First-principles data

| compound | space group | functional | result |
|---|---|---|---|
| Cr2Zn9Ga3 | P-3m1 | r²SCAN + SOC | MAE density 0.13 MJ/m³; E$_{MAE}$ 0.089 meV per magnetic atom |
| Pt$_{4}$Fe | R$\bar{3}$m, #166 | r²SCAN + SOC | MAE density -1.73 MJ/m³; E$_{MAE}$ -0.80 meV per magnetic atom; net spin magnetization 0.65 T |
| Pt$_{6}$Co$_{2}$V | Fmmm, #69 | r²SCAN + SOC | MAE density 3.19 MJ/m³; E$_{MAE}$ 0.85 meV per magnetic atom; anisotropy field B$_{a}$ 22 T; κ (magnetic hardness) 5.49; upper limit of the energy product 26 kJ/m³; net spin magnetization 0.36 T |
| CuCrS2 | R3m | r²SCAN + SOC | MAE density -0.40 MJ/m³; E$_{MAE}$ -0.16 meV per magnetic atom |
| NiPt2Ag | P4/mmm | r²SCAN + SOC | MAE density -5.62 MJ/m³; E$_{MAE}$ -2.1 meV per magnetic atom; net spin magnetization 0.33 T |
| Au$_{3}$Cr | Pmmn, #59 | r²SCAN + SOC | MAE density 0.70 MJ/m³; E$_{MAE}$ 0.30 meV per magnetic atom |
| Fe5Co3 | I4/mmm | r²SCAN + SOC | MAE density -0.18 MJ/m³; E$_{MAE}$ -0.013 meV per magnetic atom; net spin magnetization 2.44 T |
| Mn$_{2}$ZrGeC | Cmcm, #63 | r²SCAN + SOC | MAE density 0.73 MJ/m³; E$_{MAE}$ 0.16 meV per magnetic atom |